DFT results

Formula  Symmetry  Method  Result
C10H12F6O6  P2_1  r2SCAN+rVV10  unit cell volume (Z = 2) 605.2 Å³; volume per atom 8.900 Å³
titanium tungsten carbide (Ti2W2C3)  I4/mmm  DFT (PBEsol)  unit cell volume (Z = 2) 158.1 Å³; volume per atom 11.29 Å³
intermetallic NbCoMo4  Cmm2  SevenNet-l3i5 (machine-learned potential)  unit cell volume 183.7 Å³; number of formula units Z 2
GaNbSbO5  P-1  r2SCAN+rVV10  unit cell volume 404.8 Å³; number of atoms in the cell 32